Q: What does DFT-LDA give for AgNaVF6 (F-43m) (remark: another spin order may be lower)?
A: The magnetic moment is 1.00 μB/formula unit.

Q: What does r2SCAN meta-GGA give for Mg3POBr (#160)?
A: The magnetic moment is 0.00 μB/formula unit.

Q: What does r2SCAN+rVV10 give for Ca4SbBr5 (#12)?
A: The magnetic moment is 0.00 μB/formula unit.

Q: What does r2SCAN meta-GGA give for KErBr4 (#13) (remark: 4f moments left out)?
A: The magnetic moment is 0.00 μB/formula unit.

Task: estimate the DFT-LDA result for MgCuZn2O4 (#6) (remark: another spin order may be lower).
Answer: magnetic moment 0.76 μB/formula unit

Q: What does r2SCAN+rVV10 give for fluorite-type SnO2 (#225)?
A: The magnetic moment is 0.00 μB/formula unit.

Q: What does r2SCAN meta-GGA give for VMo2B4 (#71)?
A: The magnetic moment is 0.00 μB/formula unit.

Q: What does HSE06 hybrid DFT give for L12 Ni3Fe?
A: The magnetic moment is 6.09 μB/formula unit.

Task: estimate the r2SCAN+rVV10 result for Zr4SnS8 (R-3m).
Answer: magnetic moment 0.00 μB/formula unit

Q: What does r2SCAN meta-GGA give for Na2TiTeO6 (#14)?
A: The magnetic moment is 0.00 μB/formula unit.

Task: estimate the r2SCAN meta-GGA result for DyFe4Be (#191) (remark: 4f moments left out).
Answer: magnetic moment 8.64 μB/formula unit

Q: What does r2SCAN meta-GGA give for ThCr2Si2-type ScCo2Si2?
A: The magnetic moment is 0.00 μB/formula unit.

Q: What does r2SCAN+U give for farringtonite-type Co3(PO4)2 (P21/c)?
A: The magnetic moment is 0.00 μB/formula unit.

Q: What does r2SCAN meta-GGA give for MnCu3Al6 (#156) (remark: another spin order may be lower)?
A: The magnetic moment is 2.05 μB/formula unit.

Q: What does r2SCAN+U give for Al2MoF9 (#164)?
A: The magnetic moment is 0.00 μB/formula unit.

Task: estimate the r2SCAN meta-GGA result for Cd2PbP2 (#164).
Answer: magnetic moment 0.00 μB/formula unit

Q: What does vdW-DF-cx give for vacancy-ordered double perovskite Cs2HfI6?
A: The magnetic moment is 0.00 μB/formula unit.

Q: What does DFT-LDA give for Ta2ReRh (#225)?
A: The magnetic moment is 0.00 μB/formula unit.

Task: estimate the r2SCAN+U result for CuCr2O6 (P-1).
Answer: magnetic moment 1.00 μB/formula unit

Q: What does HSEsol give for NiTi4V7O28 (#146) (remark: the magnetic order is undecided)?
A: The magnetic moment is 5.00 μB/formula unit.

Task: estimate the DFT-LDA result for NaVS2 (#160) (remark: not the ground state).
Answer: magnetic moment 1.97 μB/formula unit

Task: estimate the r2SCAN+rVV10 result for CrPSeS3 (#12).
Answer: magnetic moment 0.00 μB/formula unit

Task: estimate the DFT (PBEsol) result for FeCoPdNi (#10) (remark: another spin order may be lower).
Answer: magnetic moment 5.48 μB/formula unit

Q: What does r2SCAN meta-GGA give for SrMn2As2 (#164) (remark: not the ground state)?
A: The magnetic moment is 6.55 μB/formula unit.